Calculated properties

Task: estimate the DFT-r2SCAN result for Ca3RuO6 (R-3) (at 600 K).
Answer: median mean free path of heat carriers 21 nm, median group velocity v_g of the heat carriers 3.2 km/s and median phonon lifetime (heat-carrying modes) 5.5 ps

Task: estimate the DFT-r2SCAN result for Ba2Fe4OS5 (P21).
Answer: cell volume per atom 22.3 Å³/atom

Q: What does DFT-r2SCAN give for Nb2MoOs (F-43m)?
A: The volumetric mass density is 12.11 g cm⁻³, the formation energy with respect to competing phases is 163 meV/atom, the cohesive energy is 6.81 eV atom⁻¹ and the density of states at the Fermi level is 0.48 per eV per atom.

Q: What does r2SCAN with HSE06 band edges give for a vacancy on the In sublattice in Cu2InAlS4 (#121) (remark: further charges may be stable)?
A: The no. of unpaired e⁻ (charge +1) is 0.00, the no. of unpaired e⁻ (charge 0) is 1, the no. of unpaired e⁻ (charge -1) is 0.00, the no. of unpaired e⁻ (charge -2) is 1 and the no. of unpaired e⁻ (charge -3) is 0.00.